First-principles data

With PBEsol+D3, we obtain for AlSiCN [P3m1] (at 2 GPa) a calculated E$_g$ of 3.36 eV.

Calculations on the (110) surface of zinc-blende CdSe [F-43m] with r²SCAN+rVV10 yield an E$_{surf}$ of 0.48 J/m^2.